{"formula": "Ca2ScVO6", "sg": "P2_1/c, no. 14", "xc": "r²SCAN", "u_rms(Ca) along a at 298 K [angstrom]": 0.088, "b-axis RMS displacement of Ca at 298 K [angstrom]": 0.086, "rms displacement of Ca along c at 298 K [angstrom]": 0.090, "u_rms(Sc) along a at 298 K [angstrom]": 0.068, "b-axis RMS displacement of Sc at 298 K [angstrom]": 0.067, "rms displacement of Sc along c at 298 K [angstrom]": 0.068}
{"formula": "CuZn2AlSe4", "sg": "I-42m", "xc": "r²SCAN", "rms displacement of Cu along c at 298 K [angstrom]": 0.127, "rms displacement of Cu perpendicular to c at 298 K [angstrom]": 0.128, "rms displacement of Zn along c at 298 K [angstrom]": 0.111, "rms displacement of Zn perpendicular to c at 298 K [angstrom]": 0.111, "rms displacement of Al along c at 298 K [angstrom]": 0.093, "rms displacement of Al perpendicular to c at 298 K [angstrom]": 0.097}
{"formula": "CaMg2Ti2O7", "sg": "Cmc2_1, no. 36", "xc": "r²SCAN", "u_rms(Ca) along a at 298 K [angstrom]": 0.073, "b-axis RMS displacement of Ca at 298 K [angstrom]": 0.082, "rms displacement of Ca along c at 298 K [angstrom]": 0.078, "u_rms(Mg) along a at 298 K [angstrom]": 0.073, "b-axis RMS displacement of Mg at 298 K [angstrom]": 0.083, "rms displacement of Mg along c at 298 K [angstrom]": 0.083}
{"formula": "SrCaMgAsP", "sg": "Cmc2_1, no. 36", "xc": "r2SCAN+rVV10", "u_rms(P) along a at 298 K [angstrom]": 0.086, "b-axis RMS displacement of P at 298 K [angstrom]": 0.090, "rms displacement of P along c at 298 K [angstrom]": 0.086}
{"formula": "La3InO6", "sg": "Cmc2_1, no. 36", "xc": "r²SCAN", "u_rms(La) along a at 298 K [angstrom]": 0.073, "b-axis RMS displacement of La at 298 K [angstrom]": 0.075, "rms displacement of La along c at 298 K [angstrom]": 0.071, "u_rms(In) along a at 298 K [angstrom]": 0.092, "b-axis RMS displacement of In at 298 K [angstrom]": 0.083, "rms displacement of In along c at 298 K [angstrom]": 0.066}
{"formula": "CsBi2CuS4", "sg": "Cmc2_1, no. 36", "xc": "r2SCAN+rVV10", "u_rms(Cs) along a at 298 K [angstrom]": 0.117, "b-axis RMS displacement of Cs at 298 K [angstrom]": 0.122, "rms displacement of Cs along c at 298 K [angstrom]": 0.158, "u_rms(Bi) along a at 298 K [angstrom]": 0.116, "b-axis RMS displacement of Bi at 298 K [angstrom]": 0.131, "rms displacement of Bi along c at 298 K [angstrom]": 0.121}
{"formula": "calcium fluorovanadate", "sg": "P-1, no. 2", "xc": "r²SCAN", "u_rms(O) along a at 298 K [angstrom]": 0.109, "b-axis RMS displacement of O at 298 K [angstrom]": 0.118, "rms displacement of O along c at 298 K [angstrom]": 0.112, "u_rms(F) along a at 298 K [angstrom]": 0.161, "b-axis RMS displacement of F at 298 K [angstrom]": 0.109, "rms displacement of F along c at 298 K [angstrom]": 0.105}
{"formula": "silver aluminate", "sg": "Pna2_1, no. 33", "xc": "r²SCAN", "u_rms(Ag) along a at 298 K [angstrom]": 0.142, "b-axis RMS displacement of Ag at 298 K [angstrom]": 0.117, "rms displacement of Ag along c at 298 K [angstrom]": 0.126, "u_rms(Al) along a at 298 K [angstrom]": 0.082, "b-axis RMS displacement of Al at 298 K [angstrom]": 0.077, "rms displacement of Al along c at 298 K [angstrom]": 0.081}